First-principles data

zinc-blende indium monobismuthide; DFT (PBEsol); cell volume V (8 atoms): 303.6 Å³
hexagonal La2O3 in P-3m1; DFT (PBE); cell volume V (5 atoms): 83.01 Å³
Cd₄HgS₅ in I4̄m2; Stillinger-Weber (force field); cell volume V: 497.9 Å³; number of formula units Z: 2
Mg3HgSe4 in P-43m; PBEsol+D3; cell volume V: 207.8 Å³; number of formula units Z: 1
BaAlSnH in P3m1; DFT (PBEsol); cell volume V: 93.30 Å³; number of formula units Z: 1; volume per atom: 23.33 Å³
AgAlSeTe in I2₁2₁2₁; PET-OMAD-S (machine-learned potential); cell volume V (16 atoms): 430.9 Å³
KYbF3 in Pnma; DFT (PBE); cell volume V: 366.6 Å³; number of formula units Z: 4
TiTaCu in P4/nmm; rVV10; cell volume V (6 atoms): 95.39 Å³
Mg₂Cd₂TeSe₃ in C2; HSEsol; cell volume V: 454.1 Å³; number of formula units Z: 2
epsilon-silver vanadium oxide in C2/m; DFT (r2SCAN); cell volume V: 407.0 Å³; number of formula units Z: 2; volume per atom: 11.97 Å³
PtSnO4 in Cmmm; DFT (r2SCAN); cell volume V: 138.0 Å³; number of atoms in the cell: 12; volume per atom: 11.50 Å³
Ga₄AlP₂N₃ in Cm; DFT (PBE); cell volume V: 296.0 Å³; number of atoms in the cell: 20
Be₃(AsO₄)₂·2H₂O in C2/c; r2SCAN+rVV10; cell volume V (76 atoms): 729.6 Å³; volume per atom: 9.600 Å³
Au₂ZnGeTe₄ in I4̄; hybrid DFT (HSE06); cell volume V (Z = 2): 478.7 Å³
Ca3Cu3SbPAs in P-6; DFT (PBEsol); cell volume V (Z = 1): 169.9 Å³
Co5H in C2/c; DFT (r2SCAN); cell volume V (24 atoms): 220.3 Å³
WMo₂S₆ in P3m1; GFN1-xTB (tight binding) (remark: doubtful: it relaxed to a cell whose proportions differ from the given one's by over 8%); cell volume V (9 atoms): 155.8 Å³
TaRh₂B₄ in Immm; hybrid DFT (HSE06); cell volume V (14 atoms): 131.0 Å³; volume per atom: 9.355 Å³
NaAlSnPbO₆ in R3; MACE-MPA-0 (machine-learned potential); cell volume V (hexagonal axes, 30 atoms): 368.3 Å³
In₃Sb in Pmm2; DFT (PBEsol); cell volume V (Z = 1): 106.8 Å³
L12 TiPt₃; DFT (PBEsol); cell volume V: 59.29 Å³; number of formula units Z: 1
nickel monotelluride (NiTe) in Cmcm; DFT (PBEsol); cell volume V (8 atoms): 150.0 Å³
D022-Mn₃Ga in I4/mmm; DFT (PBEsol) (remark: not the ground state); cell volume V (Z = 2): 92.70 Å³; volume per atom: 11.59 Å³
ScAlCl₆ in C2; r2SCAN+rVV10; cell volume V (16 atoms): 382.9 Å³